DFT results

r2SCAN+rVV10 gives BaCoTe2O8 in C2/m (remark: other calculations of this phase find no net moment) a net magnetic moment of 3.0 μB per formula unit.